Calculated properties

compound & space group & functional & remark & result \\
\hline
Y7Ru2Bi2 & Imm2 & r²SCAN & - & average volume per atom 27.5 A^3/atom \\
rutile-type IrO$_{2}$(100)/cubic Cu$_{3}$VS$_{4}$(110) interface & - & r2SCAN+rVV10 & this method failed a lab check: work of separation & work of separation per unit area 1.36 J/m² \\